Calculations on C<sub>2</sub>H<sub>4</sub>N<sub>6</sub>O (Pnn2) with r²SCAN+rVV10 yield a main component V<sub>zz</sub> of the EFG tensor at O of -14.6 ×10²¹ V/m², an asymmetry parameter of the electric field gradient at O of 0.18, a magnitude of the O quadrupole coupling constant of 9.04 MHz and a highest NQR transition frequency for O of 2.69 MHz.
Calculations on Ba<sub>2</sub>Mg<sub>6</sub>Al<sub>3</sub> (P-62m) with r²SCAN yield a bulk elastic modulus of 32 GPa.
With r²SCAN, we obtain for Ca2ZnPN (P21/m) an electron band mass of 0.95 mₑ.
With AFQMC on cohesion (with the RPA's size correction), we obtain for BeSnP2 (I-42d) a cohesive energy from auxiliary-field quantum Monte Carlo of 3.82 eV atom⁻¹ and a fraction of the cohesive energy due to electron correlation of 44.6 %.
Calculations on ordered Mg<sub>0.2</sub>Cd<sub>0.8</sub>S<sub>0.4</sub>Se<sub>0.6</sub> (Imm2) with mBJ yield a theoretical minimum vertical band gap of 2.331 eV.
With PBE0, we obtain for a C dopant on a Si site adjacent to a missing Si atom in low quartz (silica) (remark: the host may rearrange around C_Si–v_Si(-1); C_Si–v_Si can rearrange into a lower defect) a binding energy of the complex (C<sub>Si</sub> (q = 0) + v<sub>Si</sub> (q = -1) → (C<sub>Si</sub>–v<sub>Si</sub>) (q = -1), positive means attraction) of 1.07 eV.
With r²SCAN with HSE06 band edges, we obtain for a Ti dopant on an Al site in YAG (YAG) (Wyckoff site 16a, x = 0, y = 0, z = 0) an emission bandwidth at 300 K for hole capture by a center of charge 0 of 0.75 eV.
Calculations on NbNi<sub>2</sub>Zn<sub>2</sub> (Cmmm) with r²SCAN yield a first-neighbor distance r(Ni–Zn) of 2.48 Å and a first-neighbor distance r(Nb–Ni) of 2.68 Å.